First-principles data

Al8YBa3 (R3m) by r²SCAN → energy above hull 101 meV/atom, cohesive energy 3.51 eV/atom, states at Fermi level 0.41 per eV per atom, unenhanced Sommerfeld coefficient 11.5 mJ/(mol K²), density 4.11 g/cm³
MnMgSb (Pnma) by r²SCAN → energy above hull 62 meV/atom, cohesive energy 2.78 eV/atom, states at Fermi level 0.46 per eV per atom, unenhanced Sommerfeld coefficient 3.27 mJ/(mol K²), density 5.29 g/cm³, formation energy with spin-orbit coupling -0.283 eV/atom
ErKTe2 (R-3m) by r2SCAN+rVV10 → vibrational entropy (50 K) 30.4 J/(mol K), vibrational entropy (100 K) 78.4 J/(mol K), vibrational entropy (200 K) 140.8 J/(mol K), vibrational entropy (298 K) 179.2 J/(mol K), vibrational entropy (600 K) 248.4 J/(mol K), vibrational entropy (1000 K) 299.2 J/(mol K)
V8MgO20 (Pm) by r2SCAN+U+rVV10 → energy above hull 58 meV/atom, states at Fermi level 0.15 per eV per atom, unenhanced Sommerfeld coefficient 10.1 mJ/(mol K²), density 3.56 g/cm³
Ga2Zn4Ba3 (C2/m) by r²SCAN → energy above hull 52 meV/atom, cohesive energy 2.27 eV/atom, states at Fermi level 0.77 per eV per atom, unenhanced Sommerfeld coefficient 16.29 mJ/(mol K²), density 5.45 g/cm³
ZnCoZr (Cmcm) by PBEsol+DMFT → electronic heat capacity coefficient γ 5.196 mJ/(mol K²)
Sc2S3 (Fddd) by r²SCAN → vibrational entropy (50 K) 6.5 J/(mol K), vibrational entropy (100 K) 30.5 J/(mol K), vibrational entropy (200 K) 86.0 J/(mol K), vibrational entropy (298 K) 128.0 J/(mol K), vibrational entropy (600 K) 210.0 J/(mol K), vibrational entropy (1000 K) 273.0 J/(mol K); vs observed: standard entropy = 29.5 cal/(mol K) (298 K)
Mg4Ag2In (R-3m) by r²SCAN → energy above hull 66 meV/atom, cohesive energy 2.25 eV/atom, states at Fermi level 0.33 per eV per atom, unenhanced Sommerfeld coefficient 5.46 mJ/(mol K²), density 4.86 g/cm³
CoRuSc4 (P4/mmm) by PBEsol+DMFT → electronic heat capacity coefficient γ 17.286 mJ/(mol K²)
SnAuS2 (R-3m) by r2SCAN+rVV10 → energy above hull 174 meV/atom, cohesive energy 3.58 eV/atom, states at Fermi level 0.43 per eV per atom, unenhanced Sommerfeld coefficient 4.04 mJ/(mol K²), density 6.21 g/cm³, formation energy with spin-orbit coupling -0.203 eV/atom
rocksalt InN by r²SCAN → isochoric heat capacity (50 K) 7.4 J/(mol K), isochoric heat capacity (100 K) 20.2 J/(mol K), isochoric heat capacity (200 K) 35.4 J/(mol K), isochoric heat capacity (298 K) 41.8 J/(mol K), isochoric heat capacity (600 K) 47.6 J/(mol K), isochoric heat capacity (1000 K) 49.0 J/(mol K); vs observed: InN (P63mc): heat capacity = 41.2 J/(mol K) (298 K)
Pt4Ni (C2/m) by PBEsol+DMFT → electronic heat capacity coefficient γ 26.805 mJ/(mol K²)
Sc3BSn (Pm-3m) by GGA-PBEsol → mean linear thermal expansion coefficient at 300 K 8.890 10⁻⁶/K, mean Grüneisen parameter at 300 K 1.289, heat capacity at constant pressure at 300 K 109.20 J/(mol K), entropy at 298.15 K 136.80 J/(mol K)
Fe2SrSe4 (I4/m), under biaxial strain of +2.4% in the (001) plane by PBEsol+DMFT → electronic heat capacity coefficient γ 33.775 mJ/(mol K²)
Ni-substituted Co2Zn11 (2 of 4 Co sites) by r²SCAN → volume change on forming from the elements -4.79 %, heat of formation -0.1229 eV/atom, energy above competing phases -0.0045 eV/atom
Be2Ga2O5 (Ima2) by r2SCAN, harmonic → ratio of the lowest phonon gap's upper edge to its lower (1 if there is no gap) by r2SCAN 1, zero-point energy by r2SCAN 88.4 meV per atom, vibrational entropy at 298 K by r2SCAN 118.8 J/(mol K)